FeGe2 (I4/mcm)
functional: rev-vdW-DF2
remark: in its own antiferromagnetic order
magnetic moment: 0.00 μ_B/atom

nickel niobium oxide Ni<sub>3</sub>NbO<sub>6</sub> (#148)
functional: r2SCAN+U
remark: the magnetic order is undecided
largest local moment: 1.68 μ_B
saturation magnetic polarisation J<sub>s</sub>: 0.23 T
ferromagnetic stabilization energy relative to the lowest competing magnetic order: -3 meV per magnetic atom

NiSb2 (Pnnm), (101) surface, ending in Sb over Ni
functional: DFT (r2SCAN)
surface energy γ: 0.62 J m-2

titanium nickel phosphide TiNi<sub>4</sub>P<sub>2</sub> (#136)
functional: DFT (LDA)
remark: doubtful: it includes the strain energy of another functional's geometry
formation energy per atom: -0.77 eV/atom

Hg-Al compound Hg<sub>2</sub>Al (#11)
functional: DFT-PBEsol
mass per unit volume: 11.20 g cm⁻³
average nearest-neighbour interatomic distance: 2.878 Å
a-axis length: 4.768 Å
unit-cell parameter b: 3.026 Å
lattice parameter c: 9.107 Å
conventional unit-cell parameter β: 104.9 °

Sc-Co-Al compound Sc<sub>2</sub>Co<sub>2</sub>Al (#71)
functional: DFT (r2SCAN)
log-log slope of magnetic moment versus volume: 3.28
K: 112 GPa

Au2SiTe3 (Cc)
functional: r2SCAN+rVV10
C<sub>44</sub>: 24.2 GPa
C<sub>55</sub>: 10.7 GPa
C<sub>66</sub>: 16.1 GPa
C<sub>15</sub>: 3.9 GPa
C<sub>25</sub>: 0.1 GPa
C<sub>35</sub>: 3.6 GPa

Ba3AlN3 (P-1)
functional: hybrid DFT (HSE06)
computed lowest direct bandgap: 1.47 eV
computed SOC-corrected band gap: 1.34 eV
mass per unit volume: 5.38 g cm⁻³
signed distance to the hull of all other phases (positive above): 58 meV/atom